Simulation summary

H₄NO₇P₂Yb (space group P2₁/c, monoclinic) / DFT-r2SCAN / m*_DOS (electrons) 15 m_e / CB effective density of states at 300 K 1.5e+21 per cm³ / ΔE to next CB (same spin) 0.00 eV / E_CBM(opposite spin) − E_CBM 4.45 eV / mh 24 m_e / hole DOS effective mass 9.7 m_e
Fr2AmBr4 (space group I4/mmm) / r²SCAN+rVV10 / m*_DOS (electrons) 0.20 m_e / CB effective density of states at 300 K 2.3e+18 per cm³ / ΔE to next CB (same spin) 0.13 eV / E_CBM(opposite spin) − E_CBM 0.11 eV / mh 3.3 m_e / hole DOS effective mass 4.1 m_e
Ca2MgSn3Te6 (space group C2/m) / r²SCAN+rVV10 / m*_DOS (electrons) 1.2 m_e / CB effective density of states at 300 K 3.3e+19 per cm³ / CB1–CB2 separation 0.80 eV / mh 0.29 m_e / hole DOS effective mass 0.27 m_e / effective density of states in the valence band at 300 K 3.6e+18 per cm³
C13H15NO6 (space group P-1) / r²SCAN+rVV10 / m*_DOS (electrons) 9.1 m_e / CB effective density of states at 300 K 6.9e+20 per cm³ / CB1–CB2 separation 0.18 eV / mh 6.0 m_e / hole DOS effective mass 9.1 m_e / effective density of states in the valence band at 300 K 6.9e+20 per cm³